First-principles data

Calculations on CaNiIr (Imma) with r2SCAN yield a cohesive energy with spin-orbit coupling of 4.74 eV/atom. Calculations on La6IrCl11 (C2/m) with r2SCAN+rVV10 yield a cohesive energy with spin-orbit coupling of 5.06 eV/atom.